First-principles data

* InAs1−xPx (x = 0.4375)/InxGa1−xAs (x = 0.6875) heterostructure grown on InP(001): HSE06 with spin–orbit coupling conduction-band offset (In0.6875Ga0.3125As minus InAs0.5625P0.4375) -0.147 eV, valence-band offset (InAs0.5625P0.4375 minus In0.6875Ga0.3125As) -0.142 eV, calculated band gap E_g of InAs0.5625P0.4375 0.767 eV, calculated band gap E_g of In0.6875Ga0.3125As 0.477 eV
* β-Al1.25In0.25Ga0.5O3/β-AlIn0.25Ga0.75O3 on β-Al0.75Ga1.25O3(001): a dielectric-dependent hybrid with spin–orbit coupling conduction-band offset (β-AlIn0.25Ga0.75O3 minus β-Al1.25In0.25Ga0.5O3) -0.145 eV, calculated band gap E_g of β-Al1.25In0.25Ga0.5O3 6.04 eV, calculated band gap E_g of β-AlIn0.25Ga0.75O3 5.82 eV
* InxAl1−xAs (x = 0.375)/AlAs1−xSbx (x = 0.0625) heterostructure grown on AlAs0.9375Sb0.0625(001): HSE06 with spin–orbit coupling conduction-band offset (AlAs0.9375Sb0.0625 minus In0.375Al0.625As) -0.125 eV, valence-band offset (In0.375Al0.625As minus AlAs0.9375Sb0.0625) 0.195 eV, calculated band gap E_g of In0.375Al0.625As 1.785 eV, calculated band gap E_g of AlAs0.9375Sb0.0625 1.856 eV
* In0.1875Al0.125Ga0.6875As/Al0.8125Ga0.1875As0.8125P0.1875 heterostructure grown on GaAs(001): HSE06 with spin–orbit coupling conduction-band offset (Al0.8125Ga0.1875As0.8125P0.1875 minus In0.1875Al0.125Ga0.6875As) 0.170 eV, valence-band offset (In0.1875Al0.125Ga0.6875As minus Al0.8125Ga0.1875As0.8125P0.1875) 0.547 eV, calculated band gap E_g of In0.1875Al0.125Ga0.6875As 1.23 eV, calculated band gap E_g of Al0.8125Ga0.1875As0.8125P0.1875 1.95 eV